First-principles data

HSE06 predicts that MgCd3S4 (C2/m) has a cell volume per atom of 19.6 A^3/atom. r²SCAN predicts that the (01-15) ordered MgHf0.5Zr0.5O3 surface (No. 146) has a surface energy of 1.33 J m⁻².